Calculated properties

Compound  Space group  System  Theory  Remark  Result
Ba2AgSb  Fm-3m  -  r²SCAN+rVV10  -  crystallographic density D_x 5.94 g/cm³; decomposition energy ΔE_d (compound minus competing phases) 48 meV atom⁻¹; cohesive energy 3.47 eV atom⁻¹
ThCl₂F₂  P2₁/m  -  r²SCAN+rVV10  -  bulk modulus B_0 38 GPa
niobium iron antimonide (NbFeSb)  F4̄3m  -  DFT-PBEsol  -  cell volume per atom 17.0 Å^3/atom
lead hafnium fluoride (Pb₂HfF₈)  Pnma  -  DFT-HSE06  -  magnetic moment 0.00 μB per atom
beta-brass (CuZn)  Pm-3m  +2% biaxial strain in the (111) plane, other dimensions held  DFT-r2SCAN  -  lowest ω_opt(Γ) (< 0 if imaginary) 184.0 cm⁻¹
GeSb₂STe₃  -  free-standing 2D crystal, uniaxial ΔL/L_0 = +3% along the in-plane direction orthogonal to a shortest lattice vector  DFT-PBEsol  doubtful: the gap is so narrow that the bands may be inverted  hole effective mass (harmonic mean over directions) 0.204 m₀
barium nickel oxide (Ba₂Ni₂O₅)  Amm2  -  r²SCAN+U  -  crystallographic density D_x 5.92 g/cm³; decomposition energy ΔE_d (compound minus competing phases) 68 meV atom⁻¹
sodium lithium bromide (NaLi₃Br₄)  Pm3̄m  -  DFT-PBEsol  -  cell volume per atom 21.6 Å^3/atom
rocksalt CrN  Fm3̄m  -  DFT-PBEsol  not the ground state  magnetic moment 0.91 μB per atom
magnesium bismuth arsenide (Mg₃BiAs)  C2/m  -  DFT-PBEsol  -  Bi–neighbour distance averaged over the 7 closest atoms 2.944 Å; As–neighbour distance averaged over the 7 closest atoms 2.849 Å
BaCdSi₂O₆  C2/c  -  DFT-r2SCAN  -  crystallographic density D_x 4.98 g/cm³; cohesive energy 5.73 eV atom⁻¹
bismuth copper manganese oxide (Bi₂CuMnO₆)  P2₁/c  -  DFT-r2SCAN  -  maximum atomic magnetic moment μ_max 2.50 Bohr magnetons; μ_0M_s 0.20 T; Fermi-level spin polarization magnitude 100 %